DFT results

With LDA, we obtain for a neutral La vacancy in AgLa2Si3 (P-6m2, #187) (simulation box of 24 atoms) a density of states within about 0.4 eV of the Fermi level of 0.610 states/eV per atom.
With HSEsol, we obtain for a neutral interstitial H atom in In2Sc6N (Fm-3m, #225) (simulation box of 36 atoms) a density of states within about 0.4 eV of the Fermi level of 0.719 states/eV per atom.
Calculations on Mg2Ge3ZnS6 (P2/m) (on the lattice of Mg2Cd3ZnS6) with PBEsol yield a density of states within about 0.4 eV of the Fermi level of 0.054 states/eV per atom.
Calculations on a Nb dopant on a W site in Ti2WO6 (C222, #21) (1 of 4 replaced) with r2SCAN+D3(BJ)-ATM yield a density of states within about 0.4 eV of the Fermi level of 0.309 states/eV per atom, a spin polarisation near the Fermi level of 50.51 %, a net spin moment of the cell of 6.982 μB and a largest spin moment on one atom of 0.572 μB.
With r2SCAN, we obtain for Au4Y3As4 (Immm, #71) a density of states within about 0.4 eV of the Fermi level of 0.378 states/eV per atom.
Calculations on Hg substituting for Al (site 3 of 3) in RuAl6 (Cmcm) (1 in 24) with HSE06 yield a density of states within about 0.4 eV of the Fermi level of 0.219 states/eV per atom.
With r2SCAN, we obtain for Co5Pd (P-3m1) a density of states within about 0.4 eV of the Fermi level of 0.821 states/eV per atom, a spin polarisation near the Fermi level of -66.39 % and a largest spin moment on one atom of 1.947 μB.
With r2SCAN-L, we obtain for a Zr dopant on a Cr site in L12 Pt3Cr (Pm-3m, #221) (1 of 8 replaced) a density of states within about 0.4 eV of the Fermi level of 1.085 states/eV per atom, a spin polarisation near the Fermi level of 48.22 %, a net spin moment of the cell of 20.35 μB and a largest spin moment on one atom of 3.069 μB.